Computed values

Within Tersoff (force field), SiGe [Cm] is found to have a unit cell volume of 255.3 Å³ and a number of atoms in the cell of 12.
NaNiUSe3 [Cmcm] was studied in r²SCAN, where its unit cell volume equals 570.0 Å³, its number of formula units Z equals 4 and its volume per atom equals 23.75 Å³.
GaAlAs2 [Pmn2_1] was studied in r²SCAN, where its unit cell volume equals 182.5 Å³ and its number of formula units Z equals 2.
Sm2MnVO6 [P2_1/c] was studied in r²SCAN+U, where its unit cell volume (20 atoms) equals 238.2 Å³.